r2SCAN meta-GGA run on SrSiO3 (P-1), interstitial O finished: binding energy of one added O atom = -1.39 eV, volume that one added O atom takes up = 9.9 Å³, change of the cell's net moment with one O atom added = 0.00 μB